We ran r2SCAN-L on trigonal Hf2Zr3N4 (P-3m1, trigonal) (+1.5% isotropic strain within the (0001) plane) and found that its volume is 13.5 Å³/atom.

We ran r2SCAN + SOC on HgCdTe2 (R3m) (remark: The undoped crystal's own electrons and holes change the coefficient by 10 μV/K or more up to 10¹⁹ per cm³ at 300 K, up to 10¹⁹ at 600 K and up to 10²⁰ at 900 K, and the second set's often at heavier doping and lower temperature too. Those values, of which some even have their sign reversed, hang on the gap, and on giving electrons and holes the same relaxation time. r2SCAN can close a real gap. HSE06 gives these bands a gap of 0.32 eV) and found that its undoped Seebeck coefficient (300 K) is -69 μV/K, its undoped Seebeck coefficient (600 K) is -67 μV/K and its undoped Seebeck coefficient (900 K) is -64 μV/K.

We ran r2SCAN+rVV10 with HSE06 band edges on nitrogen substituting for tellurium in stannite Cu2CdGeTe4 and found that its transition level above valence band (0/-1) is 0.04 eV and its transition level below conduction band (0/-1) is 0.65 eV.

When cubic Ru3Ge (Fm-3m, cubic) is calculated with GAM, the formation energy is -0.09 eV/atom.